Calculated properties

Calculations on Ni₃Co₂Fe₃ (space group P4mm) with GAM (remark: another spin order may be lower) yield a total spin moment of 13.75 μB per formula unit.